{"compound": "Ag2GeTeO6", "space_group": "R3", "method": "MPB, on r2SCAN with the gap of HSE06", "shortest wavelength at which a waveguide's dispersion is anomalous [nm]": 823}